Simulation summary

According to r2SCAN+rVV10, CsGa₂H₇ (R3̄) has an electric field gradient V_zz at the Ga site of 16.46 10²¹ V/m², a field-gradient asymmetry (V_xx − V_yy)/V_zz at the Ga nucleus of 0.00, a ⁶⁹Ga NQR frequency of 34.04 MHz and a ⁶⁹Ga quadrupolar coupling constant C_Q of 68.07 MHz.